First-principles data

* Ba2Sn3Bi2 (space group #12): r2SCAN+rVV10 stiffness matrix element C44 10.0 GPa, stiffness matrix element C55 10.5 GPa, stiffness matrix element C66 1.5 GPa, stiffness matrix element C15 -11.8 GPa, stiffness matrix element C25 3.6 GPa, stiffness matrix element C35 -2.7 GPa
* Zr6MnGa2 (space group P-62m): DFT (r2SCAN) stiffness matrix element C11 166 GPa, stiffness matrix element C12 68.8 GPa, stiffness matrix element C13 81.5 GPa, stiffness matrix element C33 107 GPa, stiffness matrix element C44 52.5 GPa
* Li(N2H4)(BH4) (space group #9): r2SCAN+rVV10 stiffness matrix element C44 6.8 GPa, stiffness matrix element C55 8.7 GPa, stiffness matrix element C66 5.2 GPa, stiffness matrix element C15 2.4 GPa, stiffness matrix element C25 0.2 GPa, stiffness matrix element C35 0.9 GPa
* Sr4VMoO8 (space group C2/m): r2SCAN+U stiffness matrix element C46 -2.6 GPa
* C5H4N2O5Pb (space group P21/c): r2SCAN+rVV10 stiffness matrix element C44 13.7 GPa, stiffness matrix element C55 12.2 GPa, stiffness matrix element C66 15.7 GPa, stiffness matrix element C15 18.0 GPa, stiffness matrix element C25 9.7 GPa, stiffness matrix element C35 4.0 GPa
* Ca3GaP3 (space group Pnma): DFT (r2SCAN) stiffness matrix element C44 40.5 GPa, stiffness matrix element C55 37.1 GPa, stiffness matrix element C66 36.0 GPa
* C2H3KN4O4 (space group #14): r2SCAN+rVV10 stiffness matrix element C11 66.7 GPa, stiffness matrix element C12 15.7 GPa, stiffness matrix element C13 18.2 GPa, stiffness matrix element C22 28.5 GPa, stiffness matrix element C23 18.1 GPa, stiffness matrix element C33 28.7 GPa
* SrRuSi (space group #129): DFT (r2SCAN) stiffness matrix element C11 144 GPa, stiffness matrix element C12 39.0 GPa, stiffness matrix element C13 11.0 GPa, stiffness matrix element C33 18.7 GPa, stiffness matrix element C44 16.9 GPa, stiffness matrix element C66 68.4 GPa
* C6H4BO2Br (space group #15): r2SCAN+rVV10 stiffness matrix element C11 26.0 GPa, stiffness matrix element C12 0.9 GPa, stiffness matrix element C13 3.4 GPa, stiffness matrix element C22 42.2 GPa, stiffness matrix element C23 4.4 GPa, stiffness matrix element C33 19.4 GPa
* Ba2Zn(PO4)2 (space group C2/m): DFT (r2SCAN) stiffness matrix element C46 -2.0 GPa
* SrAg6F8 (space group R-3): DFT (r2SCAN) stiffness matrix element C11 71.7 GPa, stiffness matrix element C12 57.9 GPa, stiffness matrix element C13 59.3 GPa, stiffness matrix element C33 61.3 GPa, stiffness matrix element C44 17.2 GPa, stiffness matrix element C14 -3.8 GPa
* ZrPd3Zn2 (space group #123): DFT (r2SCAN) stiffness matrix element C11 174 GPa, stiffness matrix element C12 140 GPa, stiffness matrix element C13 138 GPa, stiffness matrix element C33 213 GPa, stiffness matrix element C44 79.2 GPa, stiffness matrix element C66 61.6 GPa
* K5H3S5O14 (space group #12): DFT (r2SCAN) stiffness matrix element C46 2.5 GPa
* Ti6AuAl5 (space group #10): DFT (r2SCAN) stiffness matrix element C44 59.4 GPa, stiffness matrix element C55 79.3 GPa, stiffness matrix element C66 87.8 GPa, stiffness matrix element C15 18.9 GPa, stiffness matrix element C25 -15.5 GPa, stiffness matrix element C35 -7.0 GPa
* LaZn3Ga3 (space group #11): DFT (r2SCAN) stiffness matrix element C44 66.1 GPa, stiffness matrix element C55 47.0 GPa, stiffness matrix element C66 22.8 GPa, stiffness matrix element C15 -0.1 GPa, stiffness matrix element C25 -1.2 GPa, stiffness matrix element C35 -3.8 GPa
* HfNb2Mo (space group Immm): DFT (r2SCAN) stiffness matrix element C11 267 GPa, stiffness matrix element C12 123 GPa, stiffness matrix element C13 117 GPa, stiffness matrix element C22 231 GPa, stiffness matrix element C23 133 GPa, stiffness matrix element C33 264 GPa